With DFT (r2SCAN), we obtain for MoW6 [C2/m] (at 3 GPa) a maximum first-shell W–neighbour separation r_max of 2.742 angstrom and a relative volume variation of -0.933 %.

With DFT (r2SCAN), we obtain for V₄WRu [Cmmm] a maximum first-shell W–neighbour separation r_max of 2.610 angstrom.